Computed values

When PdIn2S4 in I4/m, No. 87 is calculated with r²SCAN+rVV10, the conventional cell volume is 319.6 Å³ and the number of formula units Z is 2.

When fluorite-type purple plague is calculated with revTPSS, the cell volume (Z = 4) is 216.5 Å³ and the volume per atom is 18.04 Å³.

We ran vdW-DF-cx on GaI2 (gallium diiodide) in C2/m, No. 12 and found that its cell volume V is 482.9 Å³ and its number of formula units Z is 4.

When Sr2PtCoSi2 in P-4m2, No. 115 is calculated with DFT (LDA), the cell volume V is 131.4 Å³ and the number of formula units Z is 1.

We ran DFT-r2SCAN on YMn2GeC in Cmcm, No. 63 and found that its unit cell volume (Z = 4) is 300.6 Å³.

We ran DFT-r2SCAN on TlHoO2 in R-3m, No. 166 and found that its cell volume V (hexagonal axes, 12 atoms) is 199.3 Å³ and its volume per atom is 16.61 Å³.

We ran MACE-MPA-0 (machine-learned potential) on CoAu3Cu2Sn6 in P-3m1, No. 164 and found that its cell volume V (Z = 1) is 253.6 Å³.

We ran DFT-r2SCAN on YIn5O9 in Cm, No. 8 and found that its cell volume V (Z = 2) is 375.6 Å³ and its volume per atom is 12.52 Å³.

We ran DFT-r2SCAN on Hf2ZrCrN2 in Amm2, No. 38 and found that its cell volume (Z = 2) is 172.0 Å³.

We ran DFT-r2SCAN on Hg2Cd3S2Te3 in Imm2, No. 44 and found that its unit cell volume is 623.4 Å³ and its number of formula units Z is 2.

We ran r²SCAN+SOC on Ru2AgGa4 in I4/mmm, No. 139 and found that its unit cell volume (14 atoms) is 218.9 Å³.

When Ta3TiC4 in P4/mmm, No. 123 is calculated with PET-OMAD-S (machine-learned potential), the unit cell volume is 85.64 Å³ and the number of atoms in the cell is 8.

When LaB3N4 in P-62c, No. 190 is calculated with DFT-r2SCAN, the volume of the unit cell is 146.9 Å³ and the number of atoms in the cell is 16.

We ran DFT-r2SCAN on LiAlCo4Se8 in F-43m, No. 216 and found that its cell volume V (56 atoms) is 1046 Å³ and its volume per atom is 18.67 Å³.

We ran r²SCAN+rVV10 on HgPo (mercury polonide) in Pnnm, No. 58 and found that its unit cell volume is 284.2 Å³ and its number of formula units Z is 4.

When Ag2ZnI4 (silver tetraiodozincate) in I-4, No. 82 is calculated with DFT-r2SCAN, the unit cell volume is 502.7 Å³ and the number of formula units Z is 2.

When LaHfNO2 in I212121, No. 24 is calculated with DFT-r2SCAN, the volume of the conventional unit cell is 278.2 Å³, the number of atoms in the cell is 20 and the volume per atom is 13.91 Å³.

When Mg3ZnSe3Te in Pm is calculated with DFT-HSE06, the unit cell volume is 217.4 Å³, the number of formula units Z is 1 and the volume per atom is 27.17 Å³.

When CsLuO2 in P21/m, No. 11 is calculated with r²SCAN+rVV10, the volume of the conventional unit cell (32 atoms) is 627.5 Å³ and the volume per atom is 19.61 Å³.

We ran SOGGA on ordered CuAlTe0.5Se0.5S in P1, No. 1 and found that its cell volume V is 164.7 Å³ and its number of atoms in the cell is 8.

When CsSbF6 in R-3 is calculated with PET-OMAD-S (machine-learned potential), the unit-cell volume (hexagonal axes, 24 atoms) is 453.0 Å³.

We ran DFT-r2SCAN on RbPO2NH in R-3 and found that its volume of the conventional unit cell (hexagonal axes, Z = 18) is 1544 Å³.

We ran DFT-HSE06 on Na3BiS4 in I-43m, No. 217 and found that its unit cell volume (Z = 2) is 381.2 Å³.

We ran revPBE on Mn2FeCo in P4/mmm, No. 123 and found that its volume of the conventional unit cell is 47.08 Å³ and its number of atoms in the cell is 4.